Computed values

beta-SrNH by r²SCAN+rVV10 → unit cell volume 163.7 Å³, number of atoms in the cell 12
Ca2CuO3 in Immm by r²SCAN+U → unit cell volume (12 atoms) 149.2 Å³, volume per atom 12.43 Å³
rocksalt SrSe in Fm-3m by BEEF-vdW → unit cell volume (Z = 4) 255.1 Å³
V4W5 in I4/mmm by PET-OMat-S (machine-learned potential) → cell volume V 268.3 Å³, number of atoms in the cell 18